At the HSE06 hybrid DFT level, a BaCoP₂O₇(100) slab (P-1, No. 2) (terminated by O over O and BaCoO, from the bulk band edges) shows a surface electron affinity of 2.32 eV.